LaSe2F in Cm
functional: r2SCAN with spin–orbit coupling
energy separation of the spin-split valence bands: 0.00 meV
valence-band spin-splitting strength α_v: 0.08 eV Å
CB spin splitting: 5 meV
spin-splitting coefficient α for conduction electrons: 0.17 eV Å

Zr2Pd2GaSb in I-42d
functional: r2SCAN with spin–orbit coupling
energy separation of the spin-split valence bands: 0.00 meV
CB spin splitting: 0.00 meV
spin-splitting coefficient α for conduction electrons: 0.14 eV Å

Ca2ZnF6 in P21/c
functional: r2SCAN with spin–orbit coupling
energy separation of the spin-split valence bands: 0.00 meV
valence-band spin-splitting strength α_v: 0.00 eV Å
CB spin splitting: 0.00 meV
spin-splitting coefficient α for conduction electrons: 0.00 eV Å

Ti2Pt2InBi in I-42d
functional: r2SCAN with spin–orbit coupling
energy separation of the spin-split valence bands: 0.00 meV
CB spin splitting: 0.00 meV

LiNb3O8 in Cmcm
functional: r2SCAN with spin–orbit coupling
energy separation of the spin-split valence bands: 0.00 meV
valence-band spin-splitting strength α_v: 0.00 eV Å
CB spin splitting: 0.00 meV
spin-splitting coefficient α for conduction electrons: 0.00 eV Å

CH4LiN3 in P21/c
functional: r2SCAN with spin–orbit coupling
energy separation of the spin-split valence bands: 0.00 meV
valence-band spin-splitting strength α_v: 0.00 eV Å
CB spin splitting: 0.00 meV
spin-splitting coefficient α for conduction electrons: 0.00 eV Å

BiTeO4 in C2
functional: r2SCAN with spin–orbit coupling
energy separation of the spin-split valence bands: 6 meV
valence-band spin-splitting strength α_v: 0.21 eV Å
CB spin splitting: 0.00 meV
spin-splitting coefficient α for conduction electrons: 0.13 eV Å

Hf2ON2 in P1
functional: r2SCAN with spin–orbit coupling
energy separation of the spin-split valence bands: 0.00 meV
CB spin splitting: 0.00 meV
spin-splitting coefficient α for conduction electrons: 0.06 eV Å

BaCdV2O7 in Pnma
functional: r2SCAN with spin–orbit coupling
energy separation of the spin-split valence bands: 0.00 meV
valence-band spin-splitting strength α_v: 0.00 eV Å
CB spin splitting: 0.00 meV
spin-splitting coefficient α for conduction electrons: 0.00 eV Å

Ba3SrCl8 in I4/mmm
functional: r2SCAN with spin–orbit coupling
energy separation of the spin-split valence bands: 0.00 meV
valence-band spin-splitting strength α_v: 0.00 eV Å
CB spin splitting: 0.00 meV
spin-splitting coefficient α for conduction electrons: 0.00 eV Å

RbMgIn2Cl5 in Immm
functional: r2SCAN with spin–orbit coupling
energy separation of the spin-split valence bands: 0.00 meV
valence-band spin-splitting strength α_v: 0.00 eV Å
CB spin splitting: 0.00 meV
spin-splitting coefficient α for conduction electrons: 0.00 eV Å

wadeite-type Rb2TiSi3O9
functional: r2SCAN with spin–orbit coupling
energy separation of the spin-split valence bands: 0.00 meV
valence-band spin-splitting strength α_v: 0.00 eV Å
CB spin splitting: 0.00 meV
spin-splitting coefficient α for conduction electrons: 0.00 eV Å

Cs2SrSnO4 in I-4
functional: r2SCAN with spin–orbit coupling
energy separation of the spin-split valence bands: 0.00 meV
CB spin splitting: 0.00 meV

Cs4CaGe3Br12 in Im-3m
functional: r2SCAN with spin–orbit coupling
energy separation of the spin-split valence bands: 0.00 meV
valence-band spin-splitting strength α_v: 0.00 eV Å
CB split-off energy: 0.14 eV
CB spin splitting: 0.00 meV
spin-splitting coefficient α for conduction electrons: 0.00 eV Å

Rb2NbF7 in C2/c
functional: r2SCAN with spin–orbit coupling
energy separation of the spin-split valence bands: 0.00 meV
valence-band spin-splitting strength α_v: 0.00 eV Å
CB spin splitting: 0.00 meV
spin-splitting coefficient α for conduction electrons: 0.00 eV Å

K4Y3ScSe8 in R-3m
functional: r2SCAN with spin–orbit coupling
energy separation of the spin-split valence bands: 0.00 meV
valence-band spin-splitting strength α_v: 0.00 eV Å
CB spin splitting: 0.00 meV
spin-splitting coefficient α for conduction electrons: 0.00 eV Å

Rb2CeSnSe4 in P2/m
functional: r2SCAN with spin–orbit coupling
energy separation of the spin-split valence bands: 0.00 meV
valence-band spin-splitting strength α_v: 0.00 eV Å
CB spin splitting: 0.00 meV
spin-splitting coefficient α for conduction electrons: 0.00 eV Å

Bi2AlS4I in C2/m
functional: r2SCAN with spin–orbit coupling
energy separation of the spin-split valence bands: 0.00 meV
valence-band spin-splitting strength α_v: 0.00 eV Å
CB spin splitting: 0.00 meV
spin-splitting coefficient α for conduction electrons: 0.00 eV Å

Tl2AgNp3O12 in R-3m
functional: r2SCAN with spin–orbit coupling
energy separation of the spin-split valence bands: 0.00 meV
valence-band spin-splitting strength α_v: 0.00 eV Å
CB spin splitting: 0.00 meV
spin-splitting coefficient α for conduction electrons: 0.00 eV Å

C12H4F6 in C2/c
functional: r2SCAN with spin–orbit coupling
energy separation of the spin-split valence bands: 0.00 meV
valence-band spin-splitting strength α_v: 0.00 eV Å
CB spin splitting: 0.00 meV
spin-splitting coefficient α for conduction electrons: 0.00 eV Å

α-(UO2)2(C2O4)(OH)2·2H2O
functional: r2SCAN with spin–orbit coupling
energy separation of the spin-split valence bands: 0.00 meV
valence-band spin-splitting strength α_v: 0.00 eV Å
CB spin splitting: 0.00 meV
spin-splitting coefficient α for conduction electrons: 0.00 eV Å

PbZn2(BO3)2 in Pccn
functional: r2SCAN with spin–orbit coupling
energy separation of the spin-split valence bands: 0.00 meV
valence-band spin-splitting strength α_v: 0.00 eV Å
CB spin splitting: 0.00 meV
spin-splitting coefficient α for conduction electrons: 0.00 eV Å

Na2AgSb in Cmcm
functional: r2SCAN with spin–orbit coupling
energy separation of the spin-split valence bands: 0.00 meV
valence-band spin-splitting strength α_v: 0.00 eV Å
CB spin splitting: 0.00 meV
spin-splitting coefficient α for conduction electrons: 0.00 eV Å

BaCu2SnSe4 in Ama2
functional: r2SCAN with spin–orbit coupling
energy separation of the spin-split valence bands: 0.00 meV
valence-band spin-splitting strength α_v: 0.08 eV Å
CB spin splitting: 0.00 meV

RbYGeS4 in P21/m
functional: r2SCAN with spin–orbit coupling
energy separation of the spin-split valence bands: 0.00 meV
valence-band spin-splitting strength α_v: 0.00 eV Å
CB spin splitting: 0.00 meV
spin-splitting coefficient α for conduction electrons: 0.00 eV Å

Bi3TiNbO9 in P21
functional: r2SCAN with spin–orbit coupling
energy separation of the spin-split valence bands: 4 meV
CB spin splitting: 98 meV
spin-splitting coefficient α for conduction electrons: 0.49 eV Å

CaSe4Br6 in P-1
functional: r2SCAN with spin–orbit coupling
energy separation of the spin-split valence bands: 0.00 meV
valence-band spin-splitting strength α_v: 0.00 eV Å
CB spin splitting: 0.00 meV
spin-splitting coefficient α for conduction electrons: 0.00 eV Å

Sr2VN3 in Cmcm
functional: r2SCAN with spin–orbit coupling
energy separation of the spin-split valence bands: 0.00 meV
valence-band spin-splitting strength α_v: 0.00 eV Å
CB spin splitting: 0.00 meV
spin-splitting coefficient α for conduction electrons: 0.00 eV Å

HgB2C8N8 in P-3m1
functional: r2SCAN with spin–orbit coupling
energy separation of the spin-split valence bands: 0.00 meV
valence-band spin-splitting strength α_v: 0.00 eV Å
CB spin splitting: 0.00 meV
spin-splitting coefficient α for conduction electrons: 0.00 eV Å

SrCd2O3 in Immm
functional: r2SCAN with spin–orbit coupling
energy separation of the spin-split valence bands: 0.00 meV
valence-band spin-splitting strength α_v: 0.00 eV Å
CB spin splitting: 0.00 meV
spin-splitting coefficient α for conduction electrons: 0.00 eV Å

kyawthuite (BiSbO4)
functional: r2SCAN with spin–orbit coupling
energy separation of the spin-split valence bands: 0.00 meV
valence-band spin-splitting strength α_v: 0.00 eV Å
CB spin splitting: 0.00 meV
spin-splitting coefficient α for conduction electrons: 0.00 eV Å

C9H9N5O in P-1
functional: r2SCAN with spin–orbit coupling
energy separation of the spin-split valence bands: 0.00 meV
valence-band spin-splitting strength α_v: 0.00 eV Å
CB spin splitting: 0.00 meV
spin-splitting coefficient α for conduction electrons: 0.00 eV Å